Computed values

Crystal, Space group, Method, Result
Rh₂MgSc₄, R3̄m, r²SCAN, real part of the dielectric constant at a wavelength of 633 nm 2.0; imaginary permittivity ε″ at 633 nm 13
Ir₃SrSi₂, P6/mmm, r²SCAN, real part of the dielectric constant at a wavelength of 633 nm -5.4; imaginary permittivity ε″ at 633 nm 11
ZrRh4Zn2Si, P4/mmm, r²SCAN, real part of the dielectric constant at a wavelength of 633 nm 12; imaginary permittivity ε″ at 633 nm 21
GdRh2In, P4/mmm, r²SCAN, real part of the dielectric constant at a wavelength of 633 nm -0.02; imaginary permittivity ε″ at 633 nm 24
In₄Ag₄Sr₃, Immm, r²SCAN, real part of the dielectric constant at a wavelength of 633 nm -3.8; imaginary permittivity ε″ at 633 nm 15
GaAuMg₃, C2/m, r²SCAN, real part of the dielectric constant at a wavelength of 633 nm -12; imaginary permittivity ε″ at 633 nm 20
In₃Pt₂Ca₂Ge, Cm, r²SCAN, real part of the dielectric constant at a wavelength of 633 nm -2.5; imaginary permittivity ε″ at 633 nm 16
GaNiIr₂, P4/mmm, r²SCAN, real part of the dielectric constant at a wavelength of 633 nm 0.37; imaginary permittivity ε″ at 633 nm 27
Zr₅HfC₅, C2/m, r²SCAN, imaginary permittivity ε″ at 633 nm 18
BiPt₉Y₂, P4/mmm, r²SCAN, real part of the dielectric constant at a wavelength of 633 nm 10; imaginary permittivity ε″ at 633 nm 26
Ir₂La, Fd3̄m, r²SCAN, real part of the dielectric constant at a wavelength of 633 nm -17; imaginary permittivity ε″ at 633 nm 28
Rh6Ge2Si, P-62m, r²SCAN, real part of the dielectric constant at a wavelength of 633 nm -8.3; imaginary permittivity ε″ at 633 nm 23
Bi₃In, C222, r2SCAN+rVV10, real part of the dielectric constant at a wavelength of 633 nm -28; imaginary permittivity ε″ at 633 nm 16
Al₃ZnMg, P2₁/m, r²SCAN, real part of the dielectric constant at a wavelength of 633 nm -41; imaginary permittivity ε″ at 633 nm 31
AlPtZr, P6̄2m, r²SCAN, real part of the dielectric constant at a wavelength of 633 nm 2.9; imaginary permittivity ε″ at 633 nm 24
ordered Ba₀.₅Sr₀.₅Cu₂Si, P6̄m2, r²SCAN, real part of the dielectric constant at a wavelength of 633 nm -3.6; imaginary permittivity ε″ at 633 nm 12